## NaCl-type BaTe, on the r2SCAN+rVV10 structure
G0W0@r²SCAN results
calculated smallest direct gap: 3.39 eV

## a-Ge<sub>47</sub>S<sub>29</sub>Te<sub>24</sub>
r²SCAN+rVV10 results
remark: a learned potential made the glass; its conductivities tend to be high
300 K min. thermal conductivity (Cahill-Pohl): 0.37 W/(m K)
Cahill-Pohl minimum thermal conductivity at high temperature: 0.38 W/(m K)
longitudinal sound velocity: 2.89 km/s
S-wave velocity: 1.64 km/s

## ordered ZnS<sub>0.25</sub>Se<sub>0.75</sub> (010) in Cm, #8, 5.9 Å film
DFT (PBEsol) results
surface energy σ: 0.46 J m-2

## Ba<sub>2</sub>Ni<sub>5</sub>Ge<sub>3</sub> in Ibam, #72
DFT (r2SCAN) results
average Bader volume of Ba: 30.8 Å3
average Bader volume of Ni: 17.8 Å3
average Bader volume of Ge: 22.2 Å3

## Hf2Co in Pnma
DFT (r2SCAN) results
nearest-neighbour Hf–Co distance: 2.49 Å

## Ba<sub>3</sub>La<sub>3</sub>ScTe<sub>8</sub> in R-3m, #166
r²SCAN+rVV10 results
V<sub>zz</sub> at the Ba nucleus: -3.91 ×10²¹ V/m²
asymmetry parameter η of the Ba EFG tensor: 0.36
magnitude of C<sub>Q</sub>(Ba): 22.3 MHz
highest Ba NQR frequency: 11.4 MHz
V<sub>zz</sub> at the La nucleus: -2.06 ×10²¹ V/m²
asymmetry parameter η of the La EFG tensor: 0.42

## La5Sn2O12 in C2/m, (001) surface, ending in 2 O over La and, on the other side, ending in La over 2 O
DFT (r2SCAN) results
surface energy averaged over both terminations: 0.98 J m-2
mean direction-averaged surface stress (tensile positive): 0.2 N/m

## AsS<sub>2</sub> in C2/m, #12, +1% uniaxial strain along [010]
evGW0@PBEsol results
calculated band gap E<sub>g</sub>: 1.42 eV